crystal  symmetry  system  method  result
La₈IrPt₅  I-4  -  r²SCAN  E_form -1.1 eV per atom
ordered PbTe₀.₅S₀.₅  P4/mmm  -  WC  cell volume per atom 30 Å^3/atom
LaPdZnGa₂(1 0 0) surface  I-4m2  d_slab = 6.5 Å  r²SCAN  theoretical electronic band gap 0.0 eV
PtPdAgIn  Pmmm  -  PBEsol  minimum optical phonon frequency ω_min at the Γ point (imaginary modes negative) 96.01 cm⁻¹
Ba₅LaSe₆  C2/m  -  r2SCAN+rVV10  compression modulus 46 GPa
Cs4Au  Cmmm  (100) surface  r2SCAN+rVV10  surface energy per unit area 0.1 J/m²
Sr₆GaN₅  P6₃/mcm  -  r2SCAN+SOC  spin splitting of the valence band 0.00 meV; linear spin-splitting coefficient for holes 0.00 eV Å; spin splitting of the conduction band 0.00 meV; conduction-band spin-splitting coefficient α 0.00 eV Å
La₂Ti₂SiO₉  C2/m  -  r2SCAN shifted to the HSE06 gap  refractive index at 589 nm at 7° to the c axis 2.04; principal refractive index at 589 nm (axis close to the bc-plane normal) 2.13; index of refraction for b-polarized light (589 nm) 2.15
Sr₂Ga₂O₅  Pbca  -  r²SCAN  energy above the convex hull 0.0 meV/atom; cohesive energy Ec 5.20 eV per atom; crystal density 5.08 g cm⁻³
MgSe2O7  P-1  at 300 K  r²SCAN  cubic force at classical thermal amplitudes (% of harmonic) 15
Mg₂Pt₈Sb  P4/mmm  -  r²SCAN  compression modulus 194 GPa
NaPr(SeO4)2  P-1  -  r²SCAN  cell volume per atom 14 Å^3/atom
Ca₅CAs₂  P2₁  -  r²SCAN  crystal density 2.94 g cm⁻³; energy above the convex hull of competing phases 38 meV/atom; cohesive energy Ec 3.87 eV per atom
CdInPSe  R3m  Sn-for-In substitution  r2SCAN+rVV10 with HSE06 band edges  (+1/0) CTL above the VBM 1.35 eV; (+1/0) CTL below the CBM 0.01 eV
MgInF3  C2/m  -  r2SCAN+rVV10  energy above the convex hull 94 meV/atom; cohesive energy Ec 4.41 eV per atom; crystal density 4.12 g cm⁻³
BaSrCa2Zn  P4/mmm  -  r²SCAN  ε″ (interband, 3 eV) 3.3; ε″ (interband, 5 eV) 2.8